First-principles data

Q: What does r²SCAN with HSE06 band edges give for interstitial H in LiZn(CO3)(OH) (Pmn21) (in the growth that favours it most)?
A: The formation energy with Fermi level at valence band top (charge +1) is -1.56 eV and the formation energy with Fermi level at valence band top (charge -1) is 5.85 eV.